1. Cu2RuWO6 (R-3): r2SCAN volume of the conventional unit cell (hexagonal axes, Z = 3) 313.2 Å³
2. CuAlCr4S8 (F-43m): MACE-MPA-0 (machine-learned potential) volume of the conventional unit cell 986.4 Å³, number of atoms in the cell 56